Compound; Space group; Case; Theory; Result
orthorhombic HfV₆Ga₆; Immm, orthorhombic; neutral Hf antisite on the vanadium site (site 2 of 2), 26-atom cell, from the pure elements; SevenNet-0 (machine-learned potential); E_form 0.52 eV
orthorhombic Ba₄CoCuSi₆; Fmm2, orthorhombic; -; r2SCAN; formation energy -0.43 eV atom⁻¹
tetragonal Zr₁₀CrSb₅; I422, tetragonal; Mössbauer signal from 121Sb nuclei; r2SCAN; mean isomer shift δ with respect to InSb 2.29 mm/s
tetragonal CaIn₂Ga; P4/mmm, tetragonal; -; r2SCAN; "unscreened plasma energy of the conduction electrons 7.56 eV; unscreened plasma energy (minimum over polarisation directions) 7.45 eV; first (lowest) plasmon energy 12.02 eV; LSPR quality factor −ε′/ε″ (λ = 633 nm) 1.7; solar absorptance αs (opaque) 17 %; fraction of daylight transmitted by a 10-nm-thick film 21 %"